{"formula": "EuIn2Al2", "sg": "Imm2", "xc": "PET-OMat-S (machine-learned potential)", "unit cell volume (10 atoms) [Å³]": 249.9}
{"formula": "GeCr2SiSe6", "sg": "R3", "xc": "rVV10", "unit cell volume (hexagonal axes) [Å³]": 686.9, "number of atoms in the cell": 30}
{"formula": "tetragonal MoRu2Si", "sg": "P4/mmm", "xc": "GGA-PBEsol", "unit cell volume [Å³]": 53.10, "number of formula units Z": 1}
{"formula": "trigonal Ag2Hg2PdF18", "sg": "P-3", "xc": "HSEsol", "unit cell volume (23 atoms) [Å³]": 354.0}
{"formula": "α-PbO2-type titanium(IV) oxide", "xc": "GGA-PBE", "unit cell volume [Å³]": 126.0, "number of atoms in the cell": 12}
{"formula": "tetragonal RhZn2Al", "sg": "I-4m2", "xc": "HSE06", "unit cell volume (Z = 2) [Å³]": 110.6}
{"formula": "trigonal SrAl2C2", "sg": "P-3m1", "xc": "HSE06", "unit cell volume [Å³]": 70.10, "number of formula units Z": 1, "volume per atom [Å³]": 14.02}
{"formula": "cubic PtSe", "sg": "F-43m", "xc": "GFN1-xTB (tight binding)", "unit cell volume (Z = 4) [Å³]": 189.1}
{"formula": "tetragonal KBaPuBr6", "sg": "P4_2nm", "xc": "r2SCAN+U", "unit cell volume [Å³]": 755.3, "number of atoms in the cell": 18}
{"formula": "orthorhombic Ba2MgAg", "sg": "Cmcm", "xc": "r²SCAN", "unit cell volume [Å³]": 588.3, "number of atoms in the cell": 16}
{"formula": "Sr3CdPtO6", "sg": "R-3c", "xc": "GGA-PBE", "unit cell volume (hexagonal axes) [Å³]": 971.0, "number of atoms in the cell": 66, "volume per atom [Å³]": 14.71}
{"formula": "monoclinic Li5CuBeO3(O2)4", "sg": "Cm", "xc": "GGA-PBE", "unit cell volume [Å³]": 336.6, "number of atoms in the cell": 36}
{"formula": "orthorhombic MgV2O4", "sg": "Pbcm", "xc": "r2SCAN+U", "unit cell volume (Z = 4) [Å³]": 270.5}
{"formula": "orthorhombic Cu3Au2Zn8", "sg": "Cmmm", "xc": "r²SCAN", "unit cell volume (Z = 2) [Å³]": 404.6}
{"formula": "hexagonal AgCuF3", "sg": "P6_3/mmc", "xc": "r²SCAN", "unit cell volume [Å³]": 139.3, "number of formula units Z": 2}
{"formula": "orthorhombic RbAgH2I4", "sg": "I222", "xc": "GGA-PBEsol", "unit cell volume (Z = 2) [Å³]": 528.2}
{"formula": "tetragonal MnIr2Al3", "sg": "P4/mmm", "xc": "r²SCAN", "remark": "doubtful", "unit cell volume (Z = 1) [Å³]": 81.26}
{"formula": "tetragonal zinc silicon diarsenide", "sg": "P4/mmm", "xc": "vdW-DF", "remark": "doubtful: it relaxed to a cell whose proportions differ from the given one's by over 8%", "unit cell volume (4 atoms) [Å³]": 80.04, "volume per atom [Å³]": 20.01}
{"formula": "rhombohedral ordered Mg0.5Cd0.5S0.5Se0.5", "sg": "R3m", "xc": "PET-OMat-S (machine-learned potential)", "unit cell volume (hexagonal axes) [Å³]": 250.7, "number of atoms in the cell": 12, "volume per atom [Å³]": 20.90}
{"formula": "rhombohedral BaPdGaAl", "sg": "R3m", "xc": "r²SCAN", "unit cell volume (hexagonal axes, 12 atoms) [Å³]": 299.2}
{"formula": "monoclinic ordered Mg0.5Zn0.5Ge0.5Si0.5O3", "sg": "Cc", "xc": "r²SCAN", "unit cell volume [Å³]": 438.8, "number of atoms in the cell": 40}
{"formula": "CsCl-type SnSb", "sg": "Pm-3m", "xc": "PET-OMAD-S (machine-learned potential)", "unit cell volume (2 atoms) [Å³]": 52.07}
{"formula": "cubic NaAgS", "sg": "F-43m", "xc": "rSCAN", "unit cell volume (12 atoms) [Å³]": 247.2}
{"formula": "orthorhombic Ga2BAs3", "sg": "Imm2", "xc": "HISS", "unit cell volume [Å³]": 228.9, "number of formula units Z": 2}